DFT results

According to SevenNet-0 (machine-learned potential), MgCd5O6 (P31m) has a unit cell volume (Z = 1) of 193.8 Å³ and a volume per atom of 16.15 Å³.
According to hybrid DFT (HSE06), Cu3Si (P4/mmm) has a volume of the unit cell (Z = 1) of 49.26 Å³.
At the DFT (r2SCAN) level, Sn2Cu2Li3Na (P3m1) shows a cell volume of 160.8 Å³ and a number of atoms in the cell of 8.
According to DFT (r2SCAN), PtMnLa2O6 (R-3) has a conventional cell volume (hexagonal axes, 30 atoms) of 381.0 Å³ and a volume per atom of 12.70 Å³.
According to DFT (r2SCAN), CsTaTe3 (P63/mmc) has a cell volume of 374.5 Å³ and a number of atoms in the cell of 10.
At the hybrid DFT (HSE06) level, Ti3Ir2NiZnAl2 (Amm2) shows a cell volume of 261.2 Å³ and a number of formula units Z of 2.
According to DFT (r2SCAN), HfSn2SiO8 (Pmmm) has a unit cell volume of 268.5 Å³ and a number of formula units Z of 2.
According to DFT (r2SCAN), antiperovskite PbSr3O has a unit-cell volume (Z = 1) of 138.4 Å³ and a volume per atom of 27.69 Å³.
According to DFT (PBEsol), W3Ge2Si4 (Fmm2) has a volume of the conventional unit cell of 501.1 Å³ and a number of atoms in the cell of 36.
At the PET-OMAD-S+D3(BJ) (machine-learned potential) level, C3BrN (P21/m) shows a unit cell volume (Z = 2) of 176.6 Å³ and a volume per atom of 17.66 Å³.
At the DFT-LDA level, MgGa2Se2Te2 (C2) shows a unit cell volume (14 atoms) of 381.6 Å³.
At the DFT (PBEsol) level, Co2RhNi3Mg6 (Immm) shows a unit cell volume (Z = 2) of 327.5 Å³.